We ran PET-OMAD-S (machine-learned potential) on Al3Rh2Co (space group P-3m1) and found that its G_VRH is 94.77 GPa, its modulus of elasticity (Hill average) is 243.3 GPa, its max. Γ phonon freq. (computed cell) is 342.3 1/cm, its energy relative to the composition-weighted average of CoAl and RhAl in their Pm-3m forms is 24.33 meV per atom, its VRH Poisson's ratio is 0.284 and its vL (polycrystal) is 6.414 km s⁻¹.
When ordered Sr0.5Ca0.5F2 (space group P4/mmm) is calculated with PET-OMAD-S (machine-learned potential), the G_VRH is 38.43 GPa, the modulus of elasticity (Hill average) is 99.05 GPa, the max. Γ phonon freq. (computed cell) is 376.2 1/cm, the energy relative to the composition-weighted average of CaF2 and SrF2 in their Fm-3m forms is 13.73 meV per atom, the VRH Poisson's ratio is 0.289 and the vL (polycrystal) is 5.782 km s⁻¹.
When Al2InP3 (space group P3m1) (keeping the InAl2As3 lattice) is calculated with PET-OMAD-S (machine-learned potential), the G_VRH is 35.56 GPa, the modulus of elasticity (Hill average) is 85.12 GPa, the c11 is 99.22 GPa, the c12 is 23.43 GPa, the c13 is 16.66 GPa and the c33 is 109.4 GPa.
We ran PET-OMAD-S (machine-learned potential) on AuSb2 (space group Pa-3) and found that its G_VRH is 24.18 GPa, its modulus of elasticity (Hill average) is 66.03 GPa, its c11 is 120.8 GPa, its c12 is 61.99 GPa, its c44 is 21.22 GPa and its VRH Poisson's ratio is 0.365.